r²SCAN predicts that monoclinic Pd2Pt3Cu3 (space group C2/m) has an elastic constant (C44) of 89.9 GPa, an elastic constant (C55) of 90.6 GPa, an elastic constant (C66) of 32.8 GPa, an elastic constant (C15) of -1.9 GPa, an elastic constant (C25) of -12.9 GPa and an elastic constant (C35) of 11.5 GPa.